Simulation summary

At the DFT-r2SCAN level, Ag3 Cu2 (C2/m) shows a perceptual lightness L* of 91, an a* of 3, a CIELAB b* of 13 and a CIELAB chroma C* of 13.
According to r2SCAN, for the best-conducting or the mean polarisation, Cu21 O1 Te16 (P1) (remark: above a zero of ε1 at 1.95 eV that is too damped to count) has a lowest plasmon energy for the most conductive or the average polarisation of 15.74 eV.